Simulation summary

PBEsol run on tetragonal NdCoSi3 (space group I4mm, no. 107) finished: volume = 15.6 Å³ per atom
r²SCAN run on orthorhombic Ag5ZnAl (space group Cmcm, no. 63) finished: volume-specific absorption cross-section σ_abs/V of a small sphere in H₂O (400–700 nm) = 20 μm²/μm³, volume-specific absorption cross-section σ_abs/V of a small sphere in H₂O (700–1350 nm) = 3.0 μm²/μm³